CaIr2O6 in P-31m
functional: r2SCAN
absolute local spin moment on Ir including SOC: 0.62 Bohr magnetons

Mn2CoPtN in P4/mmm
functional: r2SCAN
absolute local spin moment on Mn including SOC: 3.21 Bohr magnetons
absolute local spin moment on Co including SOC: 1.57 Bohr magnetons

monoclinic Rb$_{3}$Ba$_{2}$UO$_{6}$ in C2/m, #12
functional: r2SCAN+U
absolute local spin moment on U including SOC: 0.85 Bohr magnetons
total spin magnetization with SOC: 0.94 μB per formula unit

rhombohedral PuCdPN in R$\bar{3}$m, #166
functional: r2SCAN
absolute local spin moment on Pu including SOC: 3.31 Bohr magnetons

monoclinic UOIBr$_{2}$ in C2/m, #12
functional: r2SCAN+rVV10
absolute local spin moment on U including SOC: 0.87 Bohr magnetons

tetragonal NiAu$_{3}$ in I4/mmm, #139
functional: r2SCAN
absolute local spin moment on Ni including SOC: 0.54 Bohr magnetons

cubic K$_{2}$PaOsO$_{6}$ in Fm$\bar{3}$m, #225
functional: r2SCAN
absolute local spin moment on Os including SOC: 1.24 Bohr magnetons

orthorhombic iron(III) tellurite in Pnma, #62
functional: r2SCAN+U
absolute local spin moment on Fe including SOC: 3.98 Bohr magnetons

Tl3CeSb2Se6 in C2/m
functional: r2SCAN+rVV10
absolute local spin moment on Ce including SOC: 0.99 Bohr magnetons
total spin magnetization with SOC: 0.96 μB per formula unit

hexagonal CeHg$_{4}$Pb in P6/mmm, #191
functional: r2SCAN
absolute local spin moment on Ce including SOC: 1.05 Bohr magnetons
total spin magnetization with SOC: 1.15 μB per formula unit

rhombohedral Eu$_{6}$ReO$_{12}$ in R$\bar{3}$, #148
functional: r2SCAN
absolute local spin moment on Eu including SOC: 6.02 Bohr magnetons
total spin magnetization with SOC: 36.86 μB per formula unit

hexagonal Cs$_{3}$ReF$_{8}$ in P6$_{3}$mc, #186
functional: r2SCAN
absolute local spin moment on Re including SOC: 0.95 Bohr magnetons
total spin magnetization with SOC: 1.97 μB per formula unit

FeRh2Pt in P4/mmm
functional: r2SCAN
absolute local spin moment on Fe including SOC: 3.43 Bohr magnetons
absolute local spin moment on Rh including SOC: 0.41 Bohr magnetons
absolute local spin moment on Pt including SOC: 0.19 Bohr magnetons
total spin magnetization with SOC: 4.26 μB per formula unit

rhombohedral neptunyl fluoride in R$\bar{3}$m, #166
functional: r2SCAN+rVV10
absolute local spin moment on Np including SOC: 0.69 Bohr magnetons

monoclinic RbUBr$_{4}$ in C2/c, #15
functional: r2SCAN+U
absolute local spin moment on U including SOC: 2.60 Bohr magnetons
total spin magnetization with SOC: 2.91 μB per formula unit

monoclinic K$_{3}$Cd$_{2}$PuO$_{6}$ in C2/m, #12
functional: r2SCAN
absolute local spin moment on Pu including SOC: 2.60 Bohr magnetons